{"formula": "GaBPSb", "sg": "I212121", "xc": "B3PW91", "unit cell volume (16 atoms) [Å³]": 303.5}
{"formula": "BAlPSb", "sg": "R3m", "xc": "MACE-MPA-0 (machine-learned potential)", "unit-cell volume (hexagonal axes) [Å³]": 239.6, "number of atoms in the cell": 12, "volume per atom [Å³]": 19.96}
{"formula": "In2NiZr6", "sg": "P-62m", "xc": "r²SCAN", "volume of the conventional unit cell [Å³]": 194.5, "number of atoms in the cell": 9}
{"formula": "PdRhFe2", "sg": "I4/mmm", "xc": "r²SCAN", "volume of the unit cell [Å³]": 108.6, "number of atoms in the cell": 8}
{"formula": "CdHg2SeTe2", "sg": "P3m1", "xc": "HSE", "volume of the conventional unit cell (Z = 1) [Å³]": 199.3, "volume per atom [Å³]": 33.22}
{"formula": "Au2Pd3Hf", "sg": "Cmmm", "xc": "HSE", "conventional cell volume (12 atoms) [Å³]": 197.1}
{"formula": "Ru3WNb2Ti2", "sg": "P4/mmm", "xc": "r²SCAN", "unit-cell volume (Z = 1) [Å³]": 123.9, "volume per atom [Å³]": 15.48}
{"formula": "alpha-thorium dicarbide", "xc": "vdW-DF3-opt2", "volume of the unit cell (Z = 4) [Å³]": 184.3, "volume per atom [Å³]": 15.36}
{"formula": "Hg4Se3Te", "sg": "Cm", "xc": "PET-MAD-S 1.6 (machine-learned potential)", "cell volume [Å³]": 499.3, "number of formula units Z": 2}
{"formula": "Fe7V6", "sg": "R-3m", "xc": "GGA-PBEsol", "remark": "doubtful", "unit cell volume (hexagonal axes) [Å³]": 446.8, "number of formula units Z": 3, "volume per atom [Å³]": 11.46}
{"formula": "tetradymite-type Bi2Se2Te", "xc": "LDA", "volume of the conventional unit cell (hexagonal axes) [Å³]": 435.9, "number of formula units Z": 3}
{"formula": "Nb3Bi5O15", "sg": "Pnc2", "xc": "r2SCAN+rVV10", "unit cell volume [Å³]": 646.8, "number of atoms in the cell": 46, "volume per atom [Å³]": 14.06}
{"formula": "Ra2GeO4", "sg": "Pbam", "xc": "r²SCAN", "cell volume V (56 atoms) [Å³]": 1021}
{"formula": "ordered HgSe0.75S0.25", "sg": "Cm", "xc": "PET-MAD-S 1.6+D3(BJ) (machine-learned potential)", "cell volume [Å³]": 855.6, "number of atoms in the cell": 32}
{"formula": "Cs3Nd2BiSe6", "sg": "C2/m", "xc": "r2SCAN+rVV10", "cell volume [Å³]": 815.3, "number of formula units Z": 2}
{"formula": "Zr5SiSb3", "sg": "P63/mcm", "xc": "r²SCAN", "unit cell volume (18 atoms) [Å³]": 377.5}